Computed values

| Crystal | Symmetry | Functional | Result |
|---|---|---|---|
| SiP2O7 (silicon pyrophosphate) | P6_3/m | r²SCAN | unit cell volume 232.0 Å³; number of atoms in the cell 20 |
| TaW3 | Pm-3n | EAM (force field) | unit cell volume 133.6 Å³; number of atoms in the cell 8; volume per atom 16.69 Å³ |
| Sc5MgRu4 | P4/mmm | r²SCAN | unit cell volume 178.5 Å³; number of formula units Z 1 |
| Ac2GeO10RaSn2 | P4/mmm | HSE | unit cell volume (Z = 1) 233.4 Å³ |
| Mg2O4Zr | C2/m | DFT-LDA | unit cell volume 173.9 Å³; number of atoms in the cell 14 |
| CoFe2Ni3 | P-3m1 | r²SCAN | unit cell volume 65.92 Å³; number of formula units Z 1 |
| AgSiSr | P6_3/mmc | r2SCAN-L | unit cell volume (6 atoms) 151.8 Å³; volume per atom 25.30 Å³ |
| AlAs4GaInV | Pm | r²SCAN | unit cell volume 194.8 Å³; number of formula units Z 1 |